Computed values

r2SCAN run on NiPt (P2/m) (remark: metallic, and in good metals electrons carry most of the heat) finished: bulk-to-shear modulus ratio = 2.47, compressional wave velocity = 4.62 km s⁻¹, transverse wave speed c_T = 2.37 km s⁻¹, Debye sound velocity v_D = 2.65 km s⁻¹, θ_Debye = 334 K, minimum phonon thermal conductivity = 0.93 W/m·K
r2SCAN run on VCoNi6 (#38) (remark: metallic, and in good metals electrons carry most of the heat) finished: bulk-to-shear modulus ratio = 2.06, compressional wave velocity = 6.33 km s⁻¹, transverse wave speed c_T = 3.43 km s⁻¹, Debye sound velocity v_D = 3.83 km s⁻¹, θ_Debye = 517 K, minimum phonon thermal conductivity = 1.5 W/m·K
r2SCAN run on Mg2Co3MnS8 (#166) (remark: metallic, and in good metals electrons carry most of the heat) finished: bulk-to-shear modulus ratio = 2.75, compressional wave velocity = 6.13 km s⁻¹, transverse wave speed c_T = 3.03 km s⁻¹, Debye sound velocity v_D = 3.40 km s⁻¹, θ_Debye = 392 K, minimum phonon thermal conductivity = 1.0 W/m·K
r2SCAN+rVV10 run on Sb2OTe2 (#12) finished: bulk-to-shear modulus ratio = 1.66, compressional wave velocity = 2.83 km s⁻¹, transverse wave speed c_T = 1.63 km s⁻¹, Debye sound velocity v_D = 1.81 km s⁻¹, θ_Debye = 178 K, minimum phonon thermal conductivity = 0.37 W/m·K
r2SCAN+rVV10 run on Ba5PbS6 (#12) finished: bulk-to-shear modulus ratio = 1.84, compressional wave velocity = 4.19 km s⁻¹, transverse wave speed c_T = 2.35 km s⁻¹, Debye sound velocity v_D = 2.62 km s⁻¹, θ_Debye = 246 K, minimum phonon thermal conductivity = 0.50 W/m·K
r2SCAN run on Sr2Ag7Al3 (#10) (remark: metallic, and in good metals electrons carry most of the heat) finished: bulk-to-shear modulus ratio = 2.20, compressional wave velocity = 4.13 km s⁻¹, transverse wave speed c_T = 2.20 km s⁻¹, Debye sound velocity v_D = 2.46 km s⁻¹, θ_Debye = 266 K, minimum phonon thermal conductivity = 0.63 W/m·K
r2SCAN run on Ba2MgSn (#225) (remark: metallic, and in good metals electrons carry most of the heat) finished: bulk-to-shear modulus ratio = 1.56, compressional wave velocity = 3.16 km s⁻¹, transverse wave speed c_T = 1.86 km s⁻¹, Debye sound velocity v_D = 2.06 km s⁻¹, θ_Debye = 181 K, minimum phonon thermal conductivity = 0.33 W/m·K
r2SCAN+U run on AgCoAsO4 (#82) finished: bulk-to-shear modulus ratio = 5.47, compressional wave velocity = 4.17 km s⁻¹, transverse wave speed c_T = 1.60 km s⁻¹, Debye sound velocity v_D = 1.81 km s⁻¹, θ_Debye = 217 K, minimum phonon thermal conductivity = 0.66 W/m·K